Computed values

| formula | space group | case | method | remark | result |
|---|---|---|---|---|---|
| a-Fe0.64Y0.13B0.23 | - | - | r2SCAN | a learned potential made the glass | material density 6.46 g/cm³ |
| TmZn2 | Imma, orthorhombic | - | r2SCAN | - | enthalpy of formation -0.46 eV per atom |
| Li4Al3Ge3O12Cl | P-43n | - | r2SCAN | - | elastic modulus c11 80.9 GPa; elastic modulus c12 42.0 GPa; elastic modulus c44 40.5 GPa |
| CaBe2N2 | I4/mcm, tetragonal | - | r2SCAN | - | thermal expansion coefficient along the a axis at 300 K 2.2 ppm/°C; linear thermal expansion coefficient αb at 300 K 2.2 ppm/°C; axial thermal expansivity αc at 300 K 27.0 ppm/°C |
| RbMo3S3 | P63/m | K atom occupying a Rb lattice site, 1 of 4 replaced | HSE06 | doubtful: the cell isn't fully relaxed | calculated HOMO-LUMO gap 0.127 eV |
| Ba2Zn3Si | Fmmm, orthorhombic | (011)-oriented surface | r2SCAN | - | electron work function 2.19 eV |
| CsTbS2 | R-3m, rhombohedral | - | PBEsol+D3 | - | net spin moment 1.50 μ_B/atom |
| Sr2AgBi2 | C2/m, monoclinic | - | r2SCAN+rVV10 | - | elastic modulus c44 18.6 GPa; elastic modulus c55 17.8 GPa; elastic modulus c66 14.4 GPa; elastic modulus c15 3.4 GPa; elastic modulus c25 0.8 GPa; elastic modulus c35 2.6 GPa |